[a photodiode's simulation (drift-diffusion, with HSE06's gap and carriers and r²SCAN+rVV10's spectrum)] Au2SrGeS4 (I222, orthorhombic): bandwidth-efficiency product (BEP) = 0.00 GHz, QE (λ = 850 nm) = 0.00 %